Simulation summary

Crystal, Symmetry, Method, Remark, Result
tetragonal SrSnO₃, #140, DFT-r2SCAN, -, cell volume V (20 atoms) 266.4 Å³; volume per atom 13.32 Å³
TiGeO₄, #65, DFT-PBEsol, -, cell volume 119.1 Å³; number of atoms in the cell 12
ScAlTiO₅, #58, DFT-r2SCAN, -, unit-cell volume (32 atoms) 421.4 Å³; volume per atom 13.17 Å³
TiSi₂O₆, #21, DFT-PBE, -, cell volume V (18 atoms) 290.6 Å³
CsCdIBr₂, #123, DFT-r2SCAN, -, unit cell volume (5 atoms) 184.5 Å³; volume per atom 36.91 Å³
Sb₄N₆Se, #58, DFT-PBEsol, doubtful: it relaxed to a cell whose proportions differ from the given one's by over 8%, unit cell volume (22 atoms) 453.3 Å³
Ti₆PdAu, #200, PET-OMAD-S (machine-learned potential), -, cell volume (8 atoms) 126.2 Å³
K4AuCuAs2, C2/m, MACE-MPA-0 (machine-learned potential), -, unit cell volume (16 atoms) 466.7 Å³; volume per atom 29.17 Å³